## C6H16CdN2O11 (space group C2/c)
r2SCAN+rVV10 results
C11: 31.4 GPa
C12: 14.1 GPa
C13: 14.8 GPa
C22: 45.6 GPa
C23: 21.7 GPa
C33: 38.0 GPa

## Hf₆NiTe₂ (space group P-62m, no. 189)
r2SCAN meta-GGA results
C11: 226 GPa
C12: 91.7 GPa
C13: 87.9 GPa
C33: 202 GPa
C44: 77.8 GPa

## Cu₂InO₄ (space group I4₁/a, no. 88)
r2SCAN meta-GGA results
C11: 281 GPa
C12: 125 GPa
C13: 113 GPa
C33: 316 GPa
C44: 62.1 GPa
C66: 58.3 GPa

## VRu₂Ir (space group P1, no. 1)
r2SCAN meta-GGA results
C45: 8.2 GPa
C46: 8.1 GPa
C56: -7.6 GPa